According to r2SCAN, an arsenic–boron defect pair (As_Si–B_Si) in 4H-silicon carbide has a minimum computed energy of the pair at 4.36 Å relative to the pair at its shortest separation (total charge 0) of 0.20 eV.
According to r2SCAN, an aluminum–calcium defect pair (Al_Y–Ca_Y) in C-type yttrium oxide has a minimum computed energy of the pair at 5.31 Å relative to the pair at its shortest separation (total charge -1) of 0.11 eV and a minimum computed energy of the pair at 5.35 Å relative to the pair at its shortest separation (total charge -1) of 0.13 eV.